{"formula": "CaNiRuB2", "sg": "No. 119", "xc": "r2SCAN", "mean imaginary relative permittivity ε″ due to interband transitions in the 800–2500 nm range": 29.8, "spectrally averaged (700–1350 nm) volume-normalised absorption of a small nanosphere in water [μm² per μm³]": 6.3, "spectrally averaged (400–700 nm) volume-normalised absorption of a small nanosphere in water [μm² per μm³]": 17.5}